DFT results

OFR2 gives CsRuO3 [P21/c] (remark: not the ground state; doubtful) a magnetic moment per formula unit of 1.0 μB.

HSE06 gives VTl2F4 [I4/mmm] (remark: other calculations of this phase find no net moment) a total magnetic moment of 3.00 μB/formula unit.

r2SCAN gives Zn<sub>3</sub>GeO<sub>5</sub> [P2, monoclinic] a total magnetic moment of 0.00 μB per formula unit.

r2SCAN predicts that Cu3Hg4Ga [P4/mmm] has a total magnetic moment of 0.00 μB per formula unit.

r2SCAN+rVV10 predicts that PdAs<sub>2</sub> (palladium diarsenide) [P-1, triclinic] has a total spin moment of 0.00 μB/formula unit.

PBE predicts that AlNbCo<sub>6</sub> [P4/mmm, tetragonal] (remark: another spin order may be lower) has a total magnetic moment per formula unit of 1.74 Bohr magnetons.

r2SCAN gives SrZr<sub>2</sub>NbN<sub>5</sub> [Pbca, orthorhombic] a magnetic moment per formula unit of 0.00 μB.

MS-B86bl predicts that MnFe<sub>3</sub>B<sub>4</sub> [Pmm2, orthorhombic] has a total magnetic moment of 7.53 μB per formula unit.

revPBE predicts that CeNi<sub>2</sub>Al<sub>3</sub> [P6/mmm, hexagonal] has a total spin moment of 0.00 μB/formula unit.

r2SCAN gives Mn<sub>2</sub>Fe<sub>2</sub>AsSe<sub>2</sub> [P2<sub>1</sub>/m, monoclinic] (remark: the magnetic order is undecided) a total magnetic moment of 0.00 μB per formula unit.

HSE06 gives Rb<sub>3</sub>CuO<sub>2</sub> [P4<sub>1</sub>2<sub>1</sub>2, tetragonal] a magnetic moment per formula unit of 0.00 μB.

r2SCAN predicts that FeRu4CoAl6 [Amm2] (remark: not the ground state) has a net moment of 2.60 μB/formula unit.